Computed values

trigonal Ba3YFe2O9 (P-3m1, trigonal) by HSE => theoretical band gap 0.00 eV
orthorhombic Ba6P3O (Cmc21, orthorhombic) by r²SCAN+rVV10 => theoretical band gap 0.00 eV
cubic Cs2LiCmI6 (Fm-3m, cubic) by r²SCAN+rVV10 => theoretical band gap 2.78 eV
La2Cr2CSi2 (I4/mmm) by HSE => theoretical band gap 0.00 eV
tetragonal CdHfN2 (I41/amd, tetragonal) by SG4 => theoretical band gap 0.64 eV
monoclinic Mn2VO9 (P21, monoclinic) by HSE => theoretical band gap 1.96 eV
monoclinic CrF5 (C2/c, monoclinic) by HSE => theoretical band gap 2.34 eV
rhombohedral ordered Ga0.25Al0.75Sb0.25As0.75 (R3m, rhombohedral), uniaxial strain ∥ [1-100]: -3.6%, transverse dimensions constant by HSE => theoretical band gap 0.67 eV
orthorhombic Ga4Se3 (Pnnm, orthorhombic) by HSE => theoretical band gap 0.81 eV
hexagonal PdAu3Cu2In3(10-10) surface (P-62m, hexagonal), thickness t = 6.6 Å by vdW-DF3-opt1 => theoretical band gap 0.00 eV
tetragonal YSF by GW (G₀W₀@r²SCAN) => theoretical band gap 2.95 eV
monoclinic Cs2PbV3F12 (C2/m, monoclinic) by HSE => theoretical band gap 1.01 eV
hexagonal GdCl3 by HSE => theoretical band gap 5.28 eV
Li3Nb2BiO9 (P-3m1) by HSE => theoretical band gap 3.11 eV
LaInB12 (Fm-3m) by r²SCAN => theoretical band gap 0.00 eV
RbAcGeO4 (P21/m) by HSE => theoretical band gap 5.18 eV